Calculated properties

We ran r2SCAN+rVV10 on Ca5Sb3 in P63/mcm (remark: the magnetic order is undecided) and found that its net magnetic moment is 0.94 μB/formula unit. When TiFe5Si2 in No. 123 is calculated with r²SCAN (remark: the magnetic order is undecided), the net magnetic moment per formula unit is 4.06 μB. We ran r2SCAN+rVV10 on SmOCl in No. 166 (remark: 4f moments left out) and found that its net magnetic moment is 0.00 μB per formula unit. We ran PBEsol+SOC on Co2PdNi2 in No. 12 (remark: another spin order may be lower) and found that its total spin moment is 5.03 μB/formula unit. When Ag6NiO4 in No. 186 is calculated with r²SCAN, the total magnetic moment is 0.00 μB per formula unit. When V2SiO4 in No. 227 is calculated with HSE, the net magnetic moment is 0.00 μB/formula unit. When In2Ga2ZnCuO8 in Pm is calculated with HSE (remark: another spin order may be lower), the total spin moment per formula unit is 1.00 μB. We ran r²SCAN on Co6GeSi in No. 123 and found that its net magnetic moment is 10.06 μB/formula unit.